Within r²SCAN, ZrPtAu (space group I4mm) is found to have a daylight through a 10 nm film of 26 %, a width of hyperbolic range of 0.00 eV and a mean interband ε2 from 800 to 2500 nm of 5.7.

Within r²SCAN, tetragonal Fr2EuF4 (space group I4/mmm) is found to have a daylight through a 10 nm film of 95 %, a width of hyperbolic range of 0.00 eV and a mean interband ε2 from 800 to 2500 nm of 0.11.

monoclinic Sr2LaZn2As4 (space group C2/m) was studied in r2SCAN+rVV10, where its daylight through a 10 nm film equals 42 %, its width of hyperbolic range equals 0.62 eV and its mean interband ε2 from 800 to 2500 nm equals 0.85.

CaNbO3 (space group Pnma) was studied in r²SCAN, where its daylight through a 10 nm film equals 96 %, its width of hyperbolic range equals 0.00 eV and its mean interband ε2 from 800 to 2500 nm equals 1.9.